Computed values

Task: estimate the DFT-r2SCAN result for Ca3In2Ge4 (C2/m).
Answer: CIELAB lightness L* 78, CIE a* 3, colour coordinate b* -2 and metric chroma C*ab 3